Computed values

We ran HSE12s on FePt3Cd2 in P4/mmm (remark: another spin order may be lower) and found that its total spin moment is 4.35 μB/formula unit. When Li2Fe3F8 in P-1 is calculated with r²SCAN+U, the magnetic moment is 4.00 μB/formula unit. We ran r²SCAN+rVV10 on Ga2SiS5 in P2 and found that its net magnetic moment is 0.00 μB/formula unit. We ran HSE06 on double perovskite Ba2LuSbO6 and found that its magnetic moment is 0.00 μB per formula unit. When TiNi6Si in Fm-3m is calculated with r2SCAN, the magnetic moment is 0.00 μB/formula unit. We ran r2SCAN on CeNi2Al3 in P6/mmm and found that its magnetic moment per formula unit is 0.00 μB. We ran r²SCAN+rVV10 on KSb in P42 and found that its total spin moment per formula unit is 0.00 μB. We ran r2SCAN on Fe5Pt3PdNi in P4mm (remark: another spin order may be lower) and found that its total magnetic moment is 17.85 μB per formula unit.